compound	symmetry	method	main component V_zz of the EFG tensor at Rb [×10²¹ V/m²]	η_Q(Rb)	Rb NQCC (absolute value) [MHz]	highest Rb NQR frequency [MHz]	main component V_zz of the EFG tensor at Th [×10²¹ V/m²]	η_Q(Th)
Rb2Th(BO3)2	R-3m	r2SCAN meta-GGA	4.23	0.00	13.6	6.82	-3.30	0.00